Computed values

| Compound | Space group | Method | Result |
|---|---|---|---|
| SrCu2Al | R-3m | DFT (PBE) | volume of the unit cell (hexagonal axes, 12 atoms) 258.8 Å³ |
| ZrZn₃Al₂ | #123 | DFT (r2SCAN) | unit-cell volume (Z = 2) 191.3 Å³ |
| LuCuNCl | #156 | DFT (PBEsol) | volume of the unit cell (Z = 1) 66.29 Å³ |
| Nb₃WO₈ | #221 | r²SCAN-L | unit cell volume (12 atoms) 122.8 Å³ |
| Au₃Cl₂Br | #71 | PET-OMat-S (machine-learned potential) | unit cell volume 334.0 Å³; number of atoms in the cell 12 |
| ordered Cd₀.₅Zn₀.₅SiO₃ | #15 | DFT (PBEsol) | volume of the conventional unit cell (40 atoms) 452.9 Å³; volume per atom 11.32 Å³ |
| AgSbSe₂ | #8 | r²SCAN+rVV10 | volume of the conventional unit cell 195.3 Å³; number of atoms in the cell 8; volume per atom 24.41 Å³ |
| Ta₂H₃ | #224 | DFT (r2SCAN) | unit cell volume (10 atoms) 88.20 Å³ |